According to HSE, ordered Zn0.75Hg0.25Se in Cm has a hole mass (harmonic mean over directions) of 0.309 m_e and an energy of mixing from ZnSe and HgSe in the P63mc structure of 17.02 meV/atom.
According to r²SCAN, KNaO in P4/nmm has an electrons per atom (filled shells, K 3p) of 6.0, a band centre from the valence band top (filled shells, K 3p) of -13.52 eV, an electrons per atom (filled shells, O 2p) of 5.4 and a band centre from the valence band top (filled shells, O 2p) of -0.46 eV.
According to r²SCAN, the (101) surface of Sm2BiO2 in I4/mmm (ending in half a plane of Bi over O) has a work function of 3.88 eV.
According to LDA, PdAg2Au2 in Pmmm ((1,1) superlattice) has a computed band gap of 0.00 eV.
At the r²SCAN level, PdZn5 in Cmmm shows a mean Bader basin volume (Pd) of 17.6 Å³ and a mean Bader basin volume (Zn) of 13.1 Å³.
At the r²SCAN level, CaMg14Ga in Amm2 shows an elastic constant (C44) of 7.6 GPa, an elastic constant (C55) of 18.3 GPa and an elastic constant (C66) of 13.6 GPa.
At the LDA level, Hg6SeS5 in P1 shows a formation energy of -0.26 eV per atom.
According to r2SCAN+rVV10 with HSE06 band edges, the V_Pt defect in PtS2 in R-3m has a unpaired electrons (charge +1) of 1, a unpaired electrons (charge 0) of 0.00, a unpaired electrons (charge -1) of 1 and a unpaired electrons (charge -2) of 0.00.
According to r²SCAN, YIrIn4Ga in P4/mmm has a states at the Fermi level of 0.32 per eV per atom.
At the r²SCAN level, ScVO2(SeO3)2 in P21/c shows a hole Frohlich coupling of 7.52 and a mean longitudinal polar phonon of 62 meV.
At the r²SCAN level, Mg4Pt2GeSi in P-6m2 shows a states at the Fermi level of 0.20 per eV per atom.
At the r2SCAN shifted to the HSE06 gap level, Ca2OsN4 in P2_1 shows a refractive index at long wavelengths of 2.42, an electronic permittivity of 5.87, a refractive index at 589 nm of 2.61, a birefringence at long wavelengths of 0.039, a birefringence at 589 nm of 0.047 and an onset of direct absorption at 1 per μm of 2.72 eV.
According to r2SCAN+rVV10 and r2SCAN, Al7Te10 in R32 (remark: signs depend on the cell's orientation) has a piezoelectric stress coefficient (e11) of 0.05 C/m² and a piezoelectric stress coefficient (e14) of -0.03 C/m².
According to r2SCAN+U, A-site-ordered perovskite YCu3Mn4O12 has a site moments (Cu) of -0.67 μB, a site moments (Mn) of 2.87 μB and a site moments (O) of -0.09 μB.
At the HSE06 with spin–orbit coupling level, hole carriers in Sr3Ga3N5 in P-1 shows a highest power factor over relaxation time (300 K) of 8.9 ×10¹⁰ W/(m K² s), a highest power factor over relaxation time (600 K) of 17 ×10¹⁰ W/(m K² s) and a highest power factor over relaxation time (900 K) of 21 ×10¹⁰ W/(m K² s).
At the HSE level, MnCo5 in P-62m (remark: doubtful: it relaxed to a cell whose proportions differ from the given one's by over 8%) shows a lowest optical phonon at the zone centre (negative if imaginary) of -479.3 cm⁻¹.
At the GGA-PBEsol level, LuLiO2 in P6_3/mmc shows a density of 6.292 g/cm³, a mean distance to the nearest neighbour of 1.889 Å, a lattice constant a of 3.369 Å, a lattice constant c of 11.48 Å and a mean distance from the Li site to its 2 nearest neighbours of 1.774 Å.
At the r²SCAN level, Ca2Pd7ZnP3 in I-4m2 shows an absorption of a small sphere in water (400 to 700 nm) of 21 μm²/μm³ and an absorption of a small sphere in water (700 to 1350 nm) of 5.5 μm²/μm³.
According to r²SCAN, the (210) facet of TaFe2 in Fd-3m has a surface energy of 3.01 J/m².
According to r2SCAN+rVV10, melt-quenched amorphous Ge5Se16Te79 (remark: a learned potential made the glass) has a density of 5.46 g/cm³.
According to r2SCAN with HSE06 band edges, the Ag_i defect in Ag10Si3S11 in P-1 (Δμ at the growth limit of lowest defect ΔHf) has a formation energy with Fermi level at valence band top (charge +1) of -0.36 eV and a formation energy with Fermi level at valence band top (charge 0) of 1.62 eV.
According to HSE, SrPbP in P4/nmm (1.5 GPa) has a density of states within about 0.2 eV of the Fermi level of 0.223 states/eV per atom.
At the r²SCAN level, Ir3RhCo4Al8 in P4/mmm (remark: doubtful) shows a volume of 12.5 Å³ per atom.
At the r²SCAN level, Th2AlSi2 in Immm shows a formation energy of -0.66 eV per atom.
According to HSE06 with spin–orbit coupling, hole carriers in YBiO4 in C2/c has a highest power factor over relaxation time (300 K) of 9.5 ×10¹⁰ W/(m K² s), a highest power factor over relaxation time (600 K) of 23 ×10¹⁰ W/(m K² s) and a highest power factor over relaxation time (900 K) of 30 ×10¹⁰ W/(m K² s).
At the LDA level, NaBa2O6I in Fm-3m shows a shear modulus (Hill average) of 64.97 GPa, a Young's modulus (Hill average) of 161.4 GPa, an elastic constant C11 of 200.3 GPa, an elastic constant C12 of 56.44 GPa and an elastic constant C44 of 60.71 GPa.
At the r2SCAN+rVV10 level, tetradymite-type Bi2TeSe2 (T = 600 K) shows a cubic forces at classical thermal displacements percent of harmonic of 30, a four phonon percent of heat carrying phonons scattering of 13 and a tunnelling percent of conductivity of 17.
According to r²SCAN, NiPt in R-3m (remark: metallic, and in good metals electrons carry most of the heat) has an electronic thermal conductivity by Wiedemann Franz at 300 K (PBEsol) of 170 W/(m K), a bulk over shear modulus of 2.14, a longitudinal sound speed of 4.78 km/s, a transverse sound speed of 2.56 km/s, a mean sound speed of 2.86 km/s, a Debye temperature of 359 K and a minimum lattice thermal conductivity of 0.98 W/(m K).
At the DD-RSH-CAM level, P on Si's site in α-SrSiO3 in C2/c (site 4e at 0 0.83 0.25) shows a transition level above valence band (+1/-1) of 6.94 eV and a transition level below conduction band (+1/-1) of 1.99 eV.
According to r2SCAN+rVV10, RbCoCrTe3 in P2_1/m has a formation energy of -0.54 eV per atom.
At the GGA-PBEsol level, SnIr3O8 in Immm shows a density of states within about 0.4 eV of the Fermi level of 0.449 states/eV per atom.
At the r2SCANh level, Mg2Hg2Se3Te in R3m (under biaxial strain of +2% in the (11-20) plane, other dimensions fixed) shows a computed band gap of 0.76 eV.